Computed values

Q: What does DFT-r2SCAN give for ordered CaTa$_{0.75}$Nb$_{0.25}$N$_2$ (space group No. 166)?
A: The logarithmic mean energy of the phonons that couple in r2SCAN is 15.9 meV, the London penetration depth without defects in r2SCAN is 63 nm, the coherence length without defects in r2SCAN is 16 nm, the spread of the superconducting gap over the Fermi surface in r2SCAN is 26 % and the product of λ and the phonons' mean square energy in r2SCAN is 1294 meV².